Calculated properties

Sr2ZnS3 (Pnma), S_i, optimal growth conditions for forming the defect / r2SCAN with HSE06 band edges / formation energy with Fermi level at valence band top (charge +2) 0.33 eV / formation energy with Fermi level at valence band top (charge +1) 0.65 eV / formation energy with Fermi level at valence band top (charge 0) 1.17 eV / formation energy with Fermi level at valence band top (charge -1) 4.49 eV / formation energy with Fermi level at valence band top (charge -2) 6.94 eV
AgCdInSe3 (Cm), V_Cd, optimal growth conditions for forming the defect / r2SCAN+rVV10 with HSE06 band edges (remark: further charges may be stable) / formation energy with Fermi level at valence band top (charge -1) 1.56 eV / formation energy with Fermi level at valence band top (charge -2) 2.02 eV
coesite (SiO2), S_O, 8f position, fractional coordinates 0.21, 0.46, 0.98, synthesis conditions most favouring the defect / r2SCAN with HSE06 band edges (remark: further charges may be stable) / formation energy with Fermi level at valence band top (charge +2) -0.97 eV / formation energy with Fermi level at valence band top (charge +1) -0.49 eV / formation energy with Fermi level at valence band top (charge 0) 1.22 eV
orthorhombic ZnGeN2, H_i, optimal growth conditions for forming the defect / r2SCAN with HSE06 band edges / formation energy with Fermi level at valence band top (charge +1) -0.39 eV / formation energy with Fermi level at valence band top (charge -1) 5.62 eV
Dy2O3 (P-3m1), N on O's site, site 1a at 0 0 0, in the growth that favours it most / r2SCAN with HSE06 band edges / formation energy with Fermi level at valence band top (charge +2) -1.31 eV / formation energy with Fermi level at valence band top (charge 0) 1.72 eV / formation energy with Fermi level at valence band top (charge -1) 3.81 eV
I-Cu2WS4 (I-42m), Nb_W, optimal growth conditions for forming the defect / r2SCAN+rVV10 with HSE06 band edges / formation energy with Fermi level at valence band top (charge +1) 1.46 eV / formation energy with Fermi level at valence band top (charge 0) 0.73 eV / formation energy with Fermi level at valence band top (charge -1) 1.52 eV
C9H8O4S (P-1), V_C, 2i site, fractional coordinates 0.36, 1.0, 0.68, in equilibrium with the competing phases the host would decompose into / r2SCAN+rVV10 with HSE06 band edges (remark: further charges may be stable) / formation energy with Fermi level at valence band top (charge 0) 3.46 eV / formation energy with Fermi level at valence band top (charge -2) 5.58 eV
GaN, Ti_Ga, optimal growth conditions for forming the defect / r2SCAN with HSE06 band edges (remark: further charges may be stable) / formation energy with Fermi level at valence band top (charge +1) -1.13 eV / formation energy with Fermi level at valence band top (charge 0) 1.78 eV
CdZnS2 (Pmc2_1), S_i, optimal growth conditions for forming the defect / r2SCAN with HSE06 band edges / formation energy with Fermi level at valence band top (charge +3) 1.50 eV / formation energy with Fermi level at valence band top (charge +2) 0.99 eV / formation energy with Fermi level at valence band top (charge +1) 0.82 eV / formation energy with Fermi level at valence band top (charge 0) 1.35 eV / formation energy with Fermi level at valence band top (charge -2) 6.67 eV
HgCdTe2 (Pmn2_1), La_Hg, optimal growth conditions for forming the defect / r2SCAN+rVV10 with HSE06 band edges / formation energy with Fermi level at valence band top (charge +1) 0.53 eV / formation energy with Fermi level at valence band top (charge 0) 1.25 eV / formation energy with Fermi level at valence band top (charge -1) 2.65 eV
BiRhSe (P2_13), V_Rh, optimal growth conditions for forming the defect / r2SCAN with HSE06 band edges (remark: further charges may be stable) / formation energy with Fermi level at valence band top (charge +3) 1.84 eV / formation energy with Fermi level at valence band top (charge +2) 1.88 eV / formation energy with Fermi level at valence band top (charge +1) 1.97 eV / formation energy with Fermi level at valence band top (charge 0) 1.76 eV / formation energy with Fermi level at valence band top (charge -1) 2.10 eV / formation energy with Fermi level at valence band top (charge -2) 2.57 eV
GaS (R-3m), As on S's site, in the growth that favours it most / r2SCAN+rVV10 with HSE06 band edges / formation energy with Fermi level at valence band top (charge 0) 1.55 eV / formation energy with Fermi level at valence band top (charge -1) 1.93 eV
Bi2MgO4 (C2/m), interstitial Mg, in the growth that favours it most / r2SCAN with HSE06 band edges (remark: further charges may be stable) / formation energy with Fermi level at valence band top (charge +2) -1.34 eV / formation energy with Fermi level at valence band top (charge +1) 1.35 eV / formation energy with Fermi level at valence band top (charge 0) 4.44 eV
2H-AgCoO2, V_Co, optimal growth conditions for forming the defect / r2SCAN with HSE06 band edges / formation energy with Fermi level at valence band top (charge -3) 9.39 eV
C2H6O2 (P2_12_12_1), V_H, Wyckoff 4a, (x, y, z) = (0.12, 0.12, 0.32), μi fixed by the compound's decomposition products / r2SCAN+rVV10 with HSE06 band edges / formation energy with Fermi level at valence band top (charge +1) -1.74 eV / formation energy with Fermi level at valence band top (charge 0) 1.57 eV / formation energy with Fermi level at valence band top (charge -1) 7.05 eV
Bi2Mg4O9 (P-3c1), Cl on O's site, site 12g at 0.03 0.37 0.92, in equilibrium with the phases into which the crystal would decompose / r2SCAN with HSE06 band edges (remark: further charges may be stable) / formation energy with Fermi level at valence band top (charge +1) 0.93 eV